Simulation summary

At the r2SCAN meta-GGA level, rhombohedral K₂O₁₂PaU₃ (space group R3̄m) shows a magnitude of the spin contribution to the uranium magnetic moment in the presence of SOC of 0.24 Bohr magnetons and a total spin magnetization with SOC of 0.82 μB per formula unit. At the r2SCAN meta-GGA level, tetragonal Rh₂SnTa (space group I4/mmm) shows a magnitude of the spin contribution to the rhodium magnetic moment in the presence of SOC of 0.15 Bohr magnetons and a total spin magnetization with SOC of 0.43 μB per formula unit. According to r2SCAN meta-GGA, LiAm(CO3)2 (space group C2/c) has a magnitude of the spin contribution to the americium magnetic moment in the presence of SOC of 5.42 Bohr magnetons and a total spin magnetization with SOC of 5.83 μB per formula unit. At the r2SCAN meta-GGA level, triclinic Bi₄O₁₁Ru₂ (space group P1̄) shows a magnitude of the spin contribution to the ruthenium magnetic moment in the presence of SOC of 1.23 Bohr magnetons. At the r2SCAN meta-GGA level, monoclinic HfN₆Np₃Zr₂ (space group C2/m) shows a magnitude of the spin contribution to the neptunium magnetic moment in the presence of SOC of 2.73 Bohr magnetons. According to r2SCAN meta-GGA, orthorhombic CoHf₃Mn₂ (space group Pmmm) has a magnitude of the spin contribution to the hafnium magnetic moment in the presence of SOC of 0.15 Bohr magnetons, a magnitude of the spin contribution to the cobalt magnetic moment in the presence of SOC of 1.34 Bohr magnetons and a total spin magnetization with SOC of 2.13 μB per formula unit. At the r2SCAN meta-GGA level, Ni3IrCu2 (space group Fddd) shows a magnitude of the spin contribution to the nickel magnetic moment in the presence of SOC of 0.67 Bohr magnetons, a magnitude of the spin contribution to the iridium magnetic moment in the presence of SOC of 0.64 Bohr magnetons and a total spin magnetization with SOC of 2.58 μB per formula unit. At the r2SCAN meta-GGA level, orthorhombic AgPuS₄Ti (space group Imma) shows a magnitude of the spin contribution to the plutonium magnetic moment in the presence of SOC of 4.28 Bohr magnetons, a magnitude of the spin contribution to the titanium magnetic moment in the presence of SOC of 0.32 Bohr magnetons and a total spin magnetization with SOC of 4.84 μB per formula unit. According to r2SCAN+U+rVV10, triclinic Cl₄HgW (space group P1̄) has a magnitude of the spin contribution to the tungsten magnetic moment in the presence of SOC of 1.83 Bohr magnetons. At the r2SCAN meta-GGA level, monoclinic Au₂MnZn₆ (space group C2/m) shows a magnitude of the spin contribution to the manganese magnetic moment in the presence of SOC of 3.97 Bohr magnetons. According to r2SCAN meta-GGA, Ti5FeSb2 (space group I4/mcm) has a magnitude of the spin contribution to the iron magnetic moment in the presence of SOC of 2.29 Bohr magnetons and a total spin magnetization with SOC of 2.42 μB per formula unit. According to r2SCAN+rVV10, trigonal Br₆CuTcTl (space group P312) has a magnitude of the spin contribution to the technetium magnetic moment in the presence of SOC of 2.02 Bohr magnetons. According to r2SCAN meta-GGA, orthorhombic AlFe₂Hf₂ (space group Cmmm) has a magnitude of the spin contribution to the hafnium magnetic moment in the presence of SOC of 0.22 Bohr magnetons, a magnitude of the spin contribution to the iron magnetic moment in the presence of SOC of 2.11 Bohr magnetons and a total spin magnetization with SOC of 3.24 μB per formula unit. At the r2SCAN meta-GGA level, tetragonal ordered Hf₀.₅Ti₀.₅Pd (space group P4/mmm) shows a magnitude of the spin contribution to the titanium magnetic moment in the presence of SOC of 0.93 Bohr magnetons. At the r2SCAN meta-GGA level, orthorhombic SrGa₃CmO₇ (space group Cmm2) shows a Cm spin moment magnitude (with SOC) of 6.27 Bohr magnetons. According to r2SCAN meta-GGA, La5Ir2O12 (space group C2/m) has a magnitude of the spin contribution to the iridium magnetic moment in the presence of SOC of 0.50 Bohr magnetons. At the r2SCAN meta-GGA level, tetragonal CuNi₃Pt₁₂ (space group P4/mmm) shows a magnitude of the spin contribution to the nickel magnetic moment in the presence of SOC of 1.03 Bohr magnetons. According to r2SCAN+rVV10, monoclinic K₂Li₂PaSe₄ (space group C2/m) has a magnitude of the spin contribution to the protactinium magnetic moment in the presence of SOC of 0.89 Bohr magnetons. According to r2SCAN+rVV10, Cs2NpSe4 (space group I4/mmm) has a magnitude of the spin contribution to the neptunium magnetic moment in the presence of SOC of 1.95 Bohr magnetons, a magnitude of the spin contribution to the selenium magnetic moment in the presence of SOC of 0.20 Bohr magnetons and a total spin magnetization with SOC of 0.97 μB per formula unit. At the r2SCAN+U level, NiSn(BO3)2 (space group R-3) shows a magnitude of the spin contribution to the nickel magnetic moment in the presence of SOC of 1.74 Bohr magnetons and a total spin magnetization with SOC of 2.00 μB per formula unit. At the r2SCAN+U level, triclinic EuNpO₈P₂ (space group P1̄) shows a magnitude of the spin contribution to the europium magnetic moment in the presence of SOC of 6.28 Bohr magnetons, a magnitude of the spin contribution to the neptunium magnetic moment in the presence of SOC of 3.05 Bohr magnetons and a total spin magnetization with SOC of 9.85 μB per formula unit. At the r2SCAN meta-GGA level, orthorhombic FeIrNb (space group Imma) shows a magnitude of the spin contribution to the niobium magnetic moment in the presence of SOC of 0.31 Bohr magnetons, a magnitude of the spin contribution to the iron magnetic moment in the presence of SOC of 2.67 Bohr magnetons and a total spin magnetization with SOC of 2.30 μB per formula unit. According to r2SCAN meta-GGA, rhombohedral HfNbZn₈Zr₂ (space group R3m) has a magnitude of the spin contribution to the zirconium magnetic moment in the presence of SOC of 0.71 Bohr magnetons and a magnitude of the spin contribution to the niobium magnetic moment in the presence of SOC of 0.35 Bohr magnetons. At the r2SCAN+U+rVV10 level, triclinic Br₈Co₂Ir (space group P1̄) shows a magnitude of the spin contribution to the cobalt magnetic moment in the presence of SOC of 2.63 Bohr magnetons and a total spin magnetization with SOC of 0.86 μB per formula unit. At the r2SCAN+U+rVV10 level, KWCl6 (space group C2/c) shows a magnitude of the spin contribution to the tungsten magnetic moment in the presence of SOC of 0.61 Bohr magnetons. According to r2SCAN+rVV10, tetragonal TeV (space group P4/nmm) has a magnitude of the spin contribution to the vanadium magnetic moment in the presence of SOC of 1.74 Bohr magnetons. At the r2SCAN meta-GGA level, tetragonal Co₃Fe₄Ir (space group P4/mmm) shows a magnitude of the spin contribution to the iron magnetic moment in the presence of SOC of 3.16 Bohr magnetons, a magnitude of the spin contribution to the cobalt magnetic moment in the presence of SOC of 1.99 Bohr magnetons, a magnitude of the spin contribution to the iridium magnetic moment in the presence of SOC of 0.87 Bohr magnetons and a total spin magnetization with SOC of 18.74 μB per formula unit. At the r2SCAN+rVV10 level, monoclinic Li₂SrTe₄U (space group P2/m) shows a magnitude of the spin contribution to the uranium magnetic moment in the presence of SOC of 2.02 Bohr magnetons. At the r2SCAN+U level, tetragonal AcCrO₄ (space group I4₁/amd) shows a magnitude of the spin contribution to the chromium magnetic moment in the presence of SOC of 0.77 Bohr magnetons. At the r2SCAN meta-GGA level, Rb3La3NpO8 (space group R-3m) shows a magnitude of the spin contribution to the neptunium magnetic moment in the presence of SOC of 2.46 Bohr magnetons and a total spin magnetization with SOC of 2.85 μB per formula unit. According to r2SCAN+U+rVV10, monoclinic Cl₄CuRbTl (space group P2₁/m) has a magnitude of the spin contribution to the copper magnetic moment in the presence of SOC of 0.58 Bohr magnetons. According to r2SCAN+rVV10, triclinic Br₈Hg₂KNp (space group P1̄) has a magnitude of the spin contribution to the neptunium magnetic moment in the presence of SOC of 3.62 Bohr magnetons and a total spin magnetization with SOC of 3.88 μB per formula unit.